{"formula": "CaCO3 (calcium carbonate)", "sg": "P321", "lab value": "CaCO3 (R-3c): formation enthalpy -1206.9 kJ/mol (298 K)", "xc": "r2SCAN", "enthalpy of formation [eV atom⁻¹]": -2.42}
{"formula": "Hf3Pd4Sb4", "sg": "I-42m", "xc": "r2SCAN", "enthalpy of formation [eV atom⁻¹]": -0.75}
{"formula": "LiLaGe", "sg": "F-43m", "case": "spin polarisation off", "xc": "r2SCAN", "enthalpy of formation [eV atom⁻¹]": -0.57}
{"formula": "TaTiRu3", "sg": "Cmcm", "xc": "r2SCAN", "enthalpy of formation [eV atom⁻¹]": -0.44}
{"formula": "Y4InTe3", "sg": "Pm-3m", "xc": "r2SCAN", "enthalpy of formation [eV atom⁻¹]": -1.33}
{"formula": "C6H4B2O4", "sg": "Pbca", "xc": "r2SCAN+rVV10", "enthalpy of formation [eV atom⁻¹]": -0.63}
{"formula": "Am2O2At", "sg": "C2/m", "xc": "r2SCAN", "enthalpy of formation [eV atom⁻¹]": -2.68}
{"formula": "OsIr2Al2Ge5", "sg": "I4/mmm", "xc": "r2SCAN", "enthalpy of formation [eV atom⁻¹]": -0.31}
{"formula": "CdPaI2F6", "sg": "Cmmm", "xc": "r2SCAN+rVV10", "enthalpy of formation [eV atom⁻¹]": -2.83}
{"formula": "Ag6SbF12", "sg": "R-3", "xc": "r2SCAN", "enthalpy of formation [eV atom⁻¹]": -1.60}
{"formula": "MgMn3Rh4", "sg": "Pmmm", "xc": "r2SCAN", "enthalpy of formation [eV atom⁻¹]": -0.45}
{"formula": "Lu6PdIn2", "sg": "P-62m", "xc": "LDA", "remark": "doubtful: it includes the strain energy of another functional's geometry", "enthalpy of formation [eV atom⁻¹]": -0.39}
{"formula": "V11Mo", "sg": "Immm", "xc": "r2SCAN", "enthalpy of formation [eV atom⁻¹]": -0.03}
{"formula": "Ca6PtAg", "sg": "Amm2", "xc": "LDA", "remark": "doubtful: it includes the strain energy of another functional's geometry", "enthalpy of formation [eV atom⁻¹]": -0.37}
{"formula": "CaNb2S6", "sg": "P1", "xc": "r2SCAN", "enthalpy of formation [eV atom⁻¹]": -1.27}
{"formula": "Ni7Pt4Ge", "sg": "Cm", "xc": "r2SCAN", "enthalpy of formation [eV atom⁻¹]": -0.09}
{"formula": "MgV4O10", "sg": "P-1", "xc": "r2SCAN+U", "enthalpy of formation [eV atom⁻¹]": -2.48}
{"formula": "Cs2OsCl6", "sg": "I4/mmm", "xc": "r2SCAN+rVV10", "enthalpy of formation [eV atom⁻¹]": -1.56}
{"formula": "LaNb3O8", "sg": "Pmma", "xc": "r2SCAN", "enthalpy of formation [eV atom⁻¹]": -3.02}
{"formula": "FeNbSe2", "sg": "P2_1/c", "xc": "r2SCAN+rVV10", "enthalpy of formation [eV atom⁻¹]": -0.63}
{"formula": "Mn5Fe2S8", "sg": "Cm", "xc": "r2SCAN", "enthalpy of formation [eV atom⁻¹]": -0.90}
{"formula": "InTcI6", "sg": "C2/m", "xc": "r2SCAN+rVV10", "enthalpy of formation [eV atom⁻¹]": -0.36}
{"formula": "BaSrPtO3", "sg": "C2/m", "xc": "AM05", "remark": "doubtful: it includes the strain energy of another functional's geometry", "enthalpy of formation [eV atom⁻¹]": -2.09}
{"formula": "Ag2CuMgF6", "sg": "P21/c", "xc": "r2SCAN+U", "enthalpy of formation [eV atom⁻¹]": -2.19}
{"formula": "MgZnGa", "sg": "P6_3/mmc", "xc": "PBEsol", "enthalpy of formation [eV atom⁻¹]": -0.11}
{"formula": "ZrSi2O6", "sg": "C2/c", "xc": "HSE06", "enthalpy of formation [eV atom⁻¹]": -3.10}
{"formula": "Au2AlBSe4", "sg": "I-4", "xc": "AM05", "enthalpy of formation [eV atom⁻¹]": -0.14}
{"formula": "beta-Zn2V2O7", "sg": "C2/m", "xc": "PBEsol", "enthalpy of formation [eV atom⁻¹]": -2.08}
{"formula": "Ba3Ga4O9", "sg": "P-1", "xc": "r2SCAN0", "enthalpy of formation [eV atom⁻¹]": -2.57}
{"formula": "MoAu4", "sg": "R-3m", "xc": "AM05", "remark": "doubtful: it includes the strain energy of another functional's geometry", "enthalpy of formation [eV atom⁻¹]": 0.12}
{"formula": "In3P2As", "sg": "I-4m2", "xc": "AM05", "enthalpy of formation [eV atom⁻¹]": -0.21}
{"formula": "Ti3SbTe6", "sg": "R-3", "xc": "PET-OMat-S (machine-learned potential)", "enthalpy of formation [eV atom⁻¹]": -0.53}